When CaYAsSe (space group R3m) (at 600 K) is calculated with r²SCAN+rVV10, the frequency below which heat is carried (50%) is 82 cm-1 and the frequency below which heat is carried (90%) is 136 cm-1.
We ran r2SCAN on a neutral N vacancy in Hf5ZrN3 (space group #12) (N-rich) and found that its formation energy is 3.88 eV.